barium magnesium tungstate (110)/cubic lanthanum oxide (110) heterostructure by r²SCAN+rVV10 with HSE06 band edges => ΔEv (Ba2MgWO6 relative to La2O3) -0.76 eV, ΔEc (Ba2MgWO6 relative to La2O3) -1.38 eV
I4/mmm Ba2ZrO4(001) on P63mc InN(11-20) by r²SCAN+rVV10 with HSE06 band edges => ΔEv (Ba2ZrO4 relative to InN) -1.94 eV, ΔEc (Ba2ZrO4 relative to InN) 1.99 eV